Simulation summary

| Compound | Space group | System | Functional | Result |
|---|---|---|---|---|
| Li7O2BrCl2 | I4/mmm, tetragonal | - | r²SCAN, harmonic | r2SCAN ratio of the top to the bottom of the first phonon gap (1 if gapless) 1; phonon zero-point energy computed with the r2SCAN functional 53.0 meV per atom; r2SCAN vibrational entropy at 298 K 286 J/(mol K) |
| Sn2SbTe | I41/amd, tetragonal | - | r²SCAN+rVV10 | ΔE_hull 24 meV per atom; E_coh 3.18 eV/atom; density of states at the Fermi level 0.37 per eV per atom; bare linear specific-heat coefficient γ_b 3.48 mJ/(mol K²); density 6.79 g cm⁻³; ΔH_f (incl. SOC) -0.117 eV/atom |
| Zr4FeAg | P4/mcc | - | r2SCAN | ΔE_hull 94 meV per atom; E_coh 5.05 eV/atom; density of states at the Fermi level 0.77 per eV per atom; bare linear specific-heat coefficient γ_b 10.86 mJ/(mol K²); density 7.24 g cm⁻³ |
| CrCuAl2 | P4/mmm | - | r2SCAN | ΔE_hull 47 meV per atom; E_coh 3.83 eV/atom; density of states at the Fermi level 0.27 per eV per atom; bare linear specific-heat coefficient γ_b 2.56 mJ/(mol K²); density 5.14 g cm⁻³ |
| Ti2Co5SiB2 | P4/mbm, tetragonal | - | r2SCAN | ΔE_hull 55 meV per atom; E_coh 5.56 eV/atom; density of states at the Fermi level 0.41 per eV per atom; bare linear specific-heat coefficient γ_b 9.7 mJ/(mol K²); density 7.16 g cm⁻³ |
| BeTe | F-43m | - | r2SCAN | phonon entropy at 50 K 6.0 J/(mol K); phonon entropy at 100 K 17.8 J/(mol K); phonon entropy at 200 K 37.4 J/(mol K); phonon entropy at 298 K 52.6 J/(mol K); phonon entropy at 600 K 84.0 J/(mol K); phonon entropy at 1000 K 108.6 J/(mol K) |
| ZrTaS4 | Pmc21, orthorhombic | - | r²SCAN+rVV10, harmonic | r2SCAN ratio of the top to the bottom of the first phonon gap (1 if gapless) 1.1; phonon zero-point energy computed with the r2SCAN functional 41.8 meV per atom; r2SCAN vibrational entropy at 298 K 168.0 J/(mol K) |
| Mg2Rh5GeSi2 | P4/mbm, tetragonal | - | r2SCAN | ΔE_hull 20 meV per atom; E_coh 5.12 eV/atom; density of states at the Fermi level 0.25 per eV per atom; bare linear specific-heat coefficient γ_b 5.9 mJ/(mol K²); density 7.89 g cm⁻³ |
| Sc3SeS2 | P-3m1 | - | r²SCAN, quasi-harmonic to first order, at constant pressure, with the electrons' part, if any | heat capacity at constant pressure at 300 K (r2SCAN) 142.8 J/(mol K) |
| K2Hg7 | P-3m1, trigonal | - | r2SCAN | ΔE_hull 0.0 meV per atom; E_coh 0.80 eV/atom; density of states at the Fermi level 0.32 per eV per atom; bare linear specific-heat coefficient γ_b 6.75 mJ/(mol K²); density 9.29 g cm⁻³; ΔH_f (incl. SOC) -0.254 eV/atom |
| La4O | Pm-3m, cubic | - | PBEsol | frequency of the lowest Γ-point optical mode (negative values denote imaginary frequencies) 77.61 cm-1; coefficient of linear expansion at 300 K averaged over the three principal axes 10.65 ppm/K; Gruneisen gamma at 300 K 1.103; heat capacity at constant pressure (300 K) 124.60 J/(mol K); third-law entropy at 298.15 K 222.35 J/(mol K) |
| NiSiSb | P21/c, monoclinic | - | r2SCAN | ΔE_hull 181 meV per atom; E_coh 4.09 eV/atom; density of states at the Fermi level 0.11 per eV per atom; bare linear specific-heat coefficient γ_b 0.81 mJ/(mol K²); density 6.76 g cm⁻³; ΔH_f (incl. SOC) -0.133 eV/atom |
| cobalt pyroborate (Co2B2O5) | P-1, triclinic | - | r²SCAN+U | phonon entropy at 50 K 6.3 J/(mol K); phonon entropy at 100 K 30.6 J/(mol K); phonon entropy at 200 K 88.2 J/(mol K); phonon entropy at 298 K 138.6 J/(mol K); phonon entropy at 600 K 255.6 J/(mol K); phonon entropy at 1000 K 358.2 J/(mol K) |
| TiGeSe | P4/nmm, tetragonal | -0.5% [100] uniaxial strain | PBEsol+DMFT | electronic specific heat coefficient C_el/T 1.488 mJ/(mol K²) |
| Y4PS2 | C2/m | - | r2SCAN | ΔE_hull 105 meV per atom; E_coh 5.46 eV/atom; density of states at the Fermi level 0.44 per eV per atom; bare linear specific-heat coefficient γ_b 7.21 mJ/(mol K²); density 4.42 g cm⁻³ |
| VRhAl5 | P4/mmm, tetragonal | - | r2SCAN | ΔE_hull 73 meV per atom; E_coh 4.51 eV/atom; density of states at the Fermi level 0.38 per eV per atom; bare linear specific-heat coefficient γ_b 6.37 mJ/(mol K²); density 4.37 g cm⁻³ |
| WCo7 | I4/mmm, tetragonal | - | PBEsol+DMFT | electronic specific heat coefficient C_el/T 79.160 mJ/(mol K²) |
| RhCo2Pt | - | (100)-oriented slab, thickness t ≈ 7 Å | PBEsol+DMFT | electronic specific heat coefficient C_el/T 72.96 mJ/(mol K²) |
| RhCo4NiGa2 | R-3m, rhombohedral | - | PBEsol+DMFT | electronic specific heat coefficient C_el/T 161.04 mJ/(mol K²) |
| YRhBi2 | P4/nmm | - | r²SCAN+rVV10 | ΔE_hull 54 meV per atom; E_coh 4.45 eV/atom; density of states at the Fermi level 0.50 per eV per atom; bare linear specific-heat coefficient γ_b 4.76 mJ/(mol K²); density 10.4 g cm⁻³; ΔH_f (incl. SOC) -0.602 eV/atom |
| Ru8Ag | I4/mmm, tetragonal | - | PBEsol+DMFT | electronic specific heat coefficient C_el/T 22.167 mJ/(mol K²) |
| Ca2Ni15Al2 | R-3m, rhombohedral | - | r2SCAN | ΔE_hull 68 meV per atom; E_coh 4.43 eV/atom; density of states at the Fermi level 0.84 per eV per atom; bare linear specific-heat coefficient γ_b 37.6 mJ/(mol K²); density 7.03 g cm⁻³ |
| TiPt6Cu3 | P21/m, monoclinic | - | r2SCAN | ΔE_hull 39 meV per atom; E_coh 5.49 eV/atom; density of states at the Fermi level 0.53 per eV per atom; bare linear specific-heat coefficient γ_b 12.5 mJ/(mol K²); density 16.46 g cm⁻³; ΔH_f (incl. SOC) -0.426 eV/atom |
| Ti3S4Te2 | P-3m1, trigonal | - | PBEsol+DMFT | electronic specific heat coefficient C_el/T 9.117 mJ/(mol K²) |
| Si2OS3 | P-4n2 | - | a learned potential, harmonic, at constant volume, without any electrons' part, on a structure that the potential relaxed and DFT didn't | harmonic heat capacity at 298 K by a learned potential 111.6 J/(mol K) |
| CaRhIn5 | P4/mmm | - | r2SCAN | ΔE_hull 10 meV per atom; E_coh 3.26 eV/atom; density of states at the Fermi level 0.33 per eV per atom; bare linear specific-heat coefficient γ_b 5.46 mJ/(mol K²); density 7.32 g cm⁻³ |
| V2MnB2 | Immm, orthorhombic | - | r2SCAN | ΔE_hull 118 meV per atom; E_coh 5.61 eV/atom; density of states at the Fermi level 0.51 per eV per atom; bare linear specific-heat coefficient γ_b 6.00 mJ/(mol K²); density 6.20 g cm⁻³ |
| MnPd4Ag | C2/m | - | r2SCAN | ΔE_hull 40 meV per atom; E_coh 3.98 eV/atom; density of states at the Fermi level 0.50 per eV per atom; bare linear specific-heat coefficient γ_b 7.02 mJ/(mol K²); density 10.65 g cm⁻³ |
| high-temperature yttrium(III) borohydride (Y(BH4)3) | - | - | r2SCAN | Cv (T = 50 K) 19 J/(mol K); Cv (T = 100 K) 56 J/(mol K); Cv (T = 200 K) 109 J/(mol K); Cv (T = 298 K) 149 J/(mol K); Cv (T = 600 K) 238 J/(mol K); Cv (T = 1000 K) 309 J/(mol K) |
| PdO2F5 | P1 | at 1.5 GPa | PBEsol+DMFT | electronic specific heat coefficient C_el/T 37.384 mJ/(mol K²) |
| AuGaSe2 | P42/m, tetragonal | - | PBEsol | heat capacity at constant pressure (300 K) 95.12 J/(mol K); third-law entropy at 298.15 K 172.60 J/(mol K); n_∞ (orientational average) 2.420; birefringence (n_e − n_o) 0.197 |
| RbCuAuSe2 | Cmme, orthorhombic | - | r²SCAN+rVV10 | ΔE_hull 58 meV per atom; E_coh 3.38 eV/atom; density of states at the Fermi level 0.63 per eV per atom; bare linear specific-heat coefficient γ_b 7.40 mJ/(mol K²); density 6.57 g cm⁻³; ΔH_f (incl. SOC) -0.539 eV/atom |